Computed values

PET-MAD-S 1.6 (machine-learned potential) run on ZrTi3O8 (zirconium titanium oxide) in Pm, uniaxial strain ε = +2.4% along [010] finished: energy relative to the unstrained structure = 6.765 meV/atom, uniaxial stress (+ tensile, − compressive) = 7.348 GPa